- Sc5Se4S (Immm): r²SCAN convex hull distance ΔE_hull 50 meV atom⁻¹, crystal binding energy relative to isolated atoms 5.18 eV per atom, DOS at the Fermi level 0.60 per eV per atom, bare electronic specific heat coefficient γ 14.1 mJ/(mol K²), crystal density 4.80 g/cm^3
- orthorhombic YRuSb (Pnma): r²SCAN convex hull distance ΔE_hull 117 meV atom⁻¹, crystal binding energy relative to isolated atoms 5.14 eV per atom, DOS at the Fermi level 0.37 per eV per atom, bare electronic specific heat coefficient γ 2.61 mJ/(mol K²), crystal density 8.17 g/cm^3, formation energy with SOC -0.814 eV per atom
- hexagonal NbWSe₄ (P6̄m2): r²SCAN+rVV10 convex hull distance ΔE_hull 18 meV atom⁻¹, crystal binding energy relative to isolated atoms 5.12 eV per atom, DOS at the Fermi level 0.13 per eV per atom, bare electronic specific heat coefficient γ 1.92 mJ/(mol K²), crystal density 7.62 g/cm^3, formation energy with SOC -0.782 eV per atom
- HfRh2Cu (P4/mmm): r²SCAN convex hull distance ΔE_hull 0.0 meV atom⁻¹, crystal binding energy relative to isolated atoms 5.98 eV per atom, DOS at the Fermi level 0.79 per eV per atom, bare electronic specific heat coefficient γ 7.48 mJ/(mol K²), crystal density 12.75 g/cm^3, formation energy with SOC -0.693 eV per atom
- tetragonal FeNiRh₂ (I4/mmm): r²SCAN convex hull distance ΔE_hull 52 meV atom⁻¹, crystal binding energy relative to isolated atoms 5.13 eV per atom, DOS at the Fermi level 0.62 per eV per atom, bare electronic specific heat coefficient γ 5.84 mJ/(mol K²), crystal density 10.47 g/cm^3
- monoclinic CsNiBr₄ (C2/m): r²SCAN+U+rVV10 convex hull distance ΔE_hull 157 meV atom⁻¹, DOS at the Fermi level 0.27 per eV per atom, bare electronic specific heat coefficient γ 3.78 mJ/(mol K²), crystal density 4.46 g/cm^3
- MgTiZnGa (Pmmm): r²SCAN convex hull distance ΔE_hull 35 meV atom⁻¹, crystal binding energy relative to isolated atoms 2.97 eV per atom, DOS at the Fermi level 0.29 per eV per atom, bare electronic specific heat coefficient γ 2.68 mJ/(mol K²), crystal density 5.36 g/cm^3
- rhombohedral Y₄MgRu₂Ag (R3̄m): r²SCAN convex hull distance ΔE_hull 71 meV atom⁻¹, crystal binding energy relative to isolated atoms 4.48 eV per atom, DOS at the Fermi level 0.64 per eV per atom, bare electronic specific heat coefficient γ 12.16 mJ/(mol K²), crystal density 6.54 g/cm^3
- orthorhombic Ba₃TaAs₄ (Pnma): r²SCAN+rVV10 convex hull distance ΔE_hull 15 meV atom⁻¹, crystal binding energy relative to isolated atoms 4.55 eV per atom, DOS at the Fermi level 0.13 per eV per atom, bare electronic specific heat coefficient γ 2.48 mJ/(mol K²), crystal density 5.94 g/cm^3, formation energy with SOC -1.142 eV per atom
- rhombohedral KSn₂P₂ (R3̄m): r²SCAN+rVV10 convex hull distance ΔE_hull 0.0 meV atom⁻¹, crystal binding energy relative to isolated atoms 3.32 eV per atom, DOS at the Fermi level 0.29 per eV per atom, bare electronic specific heat coefficient γ 3.45 mJ/(mol K²), crystal density 4.33 g/cm^3, formation energy with SOC -0.330 eV per atom
- monoclinic Sc₄Pd₂Zn₅ (P2/m): r²SCAN convex hull distance ΔE_hull 111 meV atom⁻¹, crystal binding energy relative to isolated atoms 3.36 eV per atom, DOS at the Fermi level 0.58 per eV per atom, bare electronic specific heat coefficient γ 15.0 mJ/(mol K²), crystal density 6.05 g/cm^3
- orthorhombic Zr₄SiC₂ (Cmcm): r²SCAN convex hull distance ΔE_hull 58 meV atom⁻¹, crystal binding energy relative to isolated atoms 6.99 eV per atom, DOS at the Fermi level 0.44 per eV per atom, bare electronic specific heat coefficient γ 7.28 mJ/(mol K²), crystal density 6.11 g/cm^3